Computed values

According to GGA-PBEsol, monoclinic BeHgPbSe<sub>4</sub> (C2, monoclinic) has a cell volume of 364.7 Å³ and a number of atoms in the cell of 14.

At the r²SCAN level, cubic CaIrGa<sub>3</sub> (Pm-3m, cubic) shows a unit cell volume (15 atoms) of 261.8 Å³.

According to GGA-PBEsol, orthorhombic CoFe (Cmmm, orthorhombic) has a cell volume V (Z = 2) of 43.59 Å³ and a volume per atom of 10.90 Å³.

At the PET-OMat-S (machine-learned potential) level, trigonal Ta<sub>4</sub>CN (P-3, trigonal) shows a cell volume V of 246.9 Å³, a number of atoms in the cell of 18 and a volume per atom of 13.72 Å³.

According to revPBE+D3(BJ), Al6N3PAs2 (Cm) has a cell volume V (Z = 2) of 353.7 Å³ and a volume per atom of 14.74 Å³.

At the GGA-PBE level, monoclinic W<sub>2</sub>MoSiGe<sub>5</sub> (C2, monoclinic) shows a volume of the conventional unit cell (Z = 2) of 272.6 Å³.

According to PET-OMAD-S (machine-learned potential), orthorhombic YAl<sub>2</sub>GaN<sub>4</sub> (Cmmm, orthorhombic) has a unit cell volume (16 atoms) of 163.3 Å³.

At the HSE12 level, Li3Zn (P4/mmm) (remark: doubtful: it relaxed to a cell whose proportions differ from the given one's by over 8%) shows a unit cell volume (Z = 1) of 70.30 Å³ and a volume per atom of 17.57 Å³.

At the GGA-PBEsol level, Rh3NiAl4 (P4/mmm) shows a cell volume V (Z = 1) of 102.4 Å³ and a volume per atom of 12.80 Å³.

At the GGA-PBEsol level, beta-cristobalite SiO<sub>2</sub> (I-42d, tetragonal) shows a unit cell volume of 181.6 Å³ and a number of atoms in the cell of 12.

At the BEEF-vdW level, cubic LiIr<sub>2</sub>Si (Fm-3m, cubic) shows a volume of the unit cell of 197.6 Å³ and a number of atoms in the cell of 16.

According to revPBE+D3, CsCl-type ScAg has a cell volume V (Z = 1) of 38.04 Å³.

At the GGA-PBEsol level, Ga4AlBN4BiSb (Cm) shows a cell volume V of 352.9 Å³ and a number of formula units Z of 2.

At the GGA-PBEsol level, triclinic Ag<sub>4</sub>Tl<sub>4</sub>S<sub>6</sub>TeSe (P1, triclinic) shows a conventional cell volume (16 atoms) of 421.0 Å³.

At the LDA level, orthorhombic Ta<sub>2</sub>MoSi<sub>6</sub> (C222, orthorhombic) shows a volume of the conventional unit cell of 247.5 Å³ and a number of formula units Z of 2.

According to r²SCAN, orthorhombic VCr (Cmmm, orthorhombic) has a volume of the conventional unit cell of 51.12 Å³ and a number of atoms in the cell of 4.

At the HSE level, hexagonal Zr<sub>4</sub>N<sub>2</sub>TeSe (P-6m2, hexagonal) shows a unit cell volume (8 atoms) of 132.5 Å³ and a volume per atom of 16.56 Å³.

According to LDA, monoclinic Al<sub>4</sub>O<sub>3</sub> (P2<sub>1</sub>/m, monoclinic) has a conventional cell volume (14 atoms) of 166.8 Å³ and a volume per atom of 11.91 Å³.

At the GGA-PBEsol level, KRbSn2O3 (R-3m) shows a unit cell volume (hexagonal axes) of 467.4 Å³, a number of atoms in the cell of 21 and a volume per atom of 22.26 Å³.

At the r²SCAN+D3(BJ) level, YGaO3 (P4mm) shows a unit cell volume of 61.33 Å³ and a number of formula units Z of 1.

According to r²SCAN, BaCa7Mn15BeP16 (P3m1) has a volume of the unit cell of 789.6 Å³ and a number of formula units Z of 1.

At the rev-vdW-DF2 level, tetragonal CaHI (P4/nmm, tetragonal) shows a unit cell volume (6 atoms) of 139.6 Å³.

According to r²SCAN, trigonal Na<sub>6</sub>Sr<sub>18</sub>ScRu<sub>5</sub>O<sub>36</sub> (P-3, trigonal) has a unit cell volume of 930.6 Å³, a number of atoms in the cell of 66 and a volume per atom of 14.10 Å³.

According to GGA-PBE, GaInO3 (R3c) has a conventional cell volume (hexagonal axes, Z = 6) of 348.6 Å³ and a volume per atom of 11.62 Å³.

According to GGA-PBEsol, FeB-type YPt (Pnma) has a cell volume V of 171.4 Å³, a number of formula units Z of 4 and a volume per atom of 21.43 Å³.

According to GGA-PBEsol, hexagonal MgTiAu<sub>2</sub> (P6<sub>3</sub>/mmc, hexagonal) has a volume of the unit cell (8 atoms) of 141.8 Å³ and a volume per atom of 17.72 Å³.

According to r²SCAN, orthorhombic Ti<sub>2</sub>TaAl<sub>3</sub> (Cmmm, orthorhombic) has a unit-cell volume of 193.8 Å³ and a number of formula units Z of 2.

At the r²SCAN level, tetragonal Ga<sub>2</sub>SiS (I-42d, tetragonal) shows a cell volume (Z = 4) of 344.3 Å³ and a volume per atom of 21.52 Å³.

At the r²SCAN+rVV10 level, rhombohedral InCr<sub>2</sub>BS<sub>6</sub> (R-3, rhombohedral) shows a unit cell volume (hexagonal axes) of 1094 Å³ and a number of formula units Z of 6.

At the SevenNet-0 (machine-learned potential) level, orthorhombic ZnHfO<sub>3</sub> (Amm2, orthorhombic) shows a cell volume V (10 atoms) of 174.8 Å³.

At the optB88-vdW level, Mg4Pd3Au (R-3m) shows a cell volume (hexagonal axes) of 397.8 Å³, a number of formula units Z of 3 and a volume per atom of 16.58 Å³.

At the r²SCAN level, monoclinic K<sub>2</sub>Cd<sub>2</sub>STe<sub>2</sub> (C2/m, monoclinic) shows a volume of the unit cell (Z = 2) of 469.7 Å³ and a volume per atom of 33.55 Å³.